Calculations on AgCd₂TeO₆ [P1] with DFT (r2SCAN) yield a mean atomic volume of 13.1 Å³ per atom.